Within GGA-PBEsol, 2H-zinc monoselenide (ZnSe) (pressurized to 2 GPa) is found to have a lowest ω_opt(Γ) (< 0 if imaginary) of 45.78 cm^-1, an isotropically averaged linear thermal expansion coefficient (TEC) at 300 K of 5.393 ppm/°C, a linear thermal expansion coefficient perpendicular to the c axis at 300 K of 5.531 ppm/°C, an α_c at 300 K of 5.117 ppm/°C, an overall Grueneisen parameter (T = 300 K) of 0.664 and an isobaric heat capacity C_p at T = 300 K of 47.24 J/(mol K). Experimentally, ZnSe (F-43m) at ambient pressure has a linear thermal expansion coefficient of 7 10⁻⁶/K (300 K), a linear thermal expansion coefficient of 7.1 10⁻⁶/K (273 K) and a heat capacity of 51.4 J/(mol K). Experimentally, ZnSe (zincblende, F-43m) at ambient pressure has a linear thermal expansion coefficient of 7.7 10⁻⁶/K (300 K) and a Grüneisen parameter of 0 (low-temperature limit, from thermal expansion).